Hg₂ZnTe₃ (Cc) | r2SCAN+rVV10 | V/N 32.3 Å3/atom
Li₄Ca₂MgSi₂N₆ (C2/m), Cr replacing Mg | r2SCAN with HSE06 band edges (remark: further charges may be stable) | ZPL of the conduction-band-to-defect transition (initial charge state +1) 3.12 eV | E_rel (e⁻ capture at q = +1) 1.15 eV | avg. phonon energy (e⁻ capture at q = +1) 55 meV | S (Huang–Rhys, lower bound) for e⁻ capture at q = +1 20.8 | classical barrier for nonradiative electron capture in the +1 charge state 0.84 eV | emission peak energy for radiative electron capture in charge state +1 1.97 eV